Calculated properties

formula & space group & functional & result \\
\hline
Zr2TiN4 & P21/m & DFT (r2SCAN) & unit cell volume 155.0 Å³; number of atoms in the cell 14; volume per atom 11.07 Å³ \\
ordered Zr$_{0.25}$Ti$_{0.75}$O$_{2}$ & C2/m & PET-OMAD-S (machine-learned potential) & cell volume (24 atoms) 261.3 Å³; volume per atom 10.89 Å³ \\
wurtzite BP & - & GFN1-xTB (tight binding) & unit cell volume 47.93 Å³; number of formula units Z 2 \\
Y$_{2}$SbTe$_{2}$S & P-3m1 & DFT (LDA) & unit cell volume 155.3 Å³; number of formula units Z 1 \\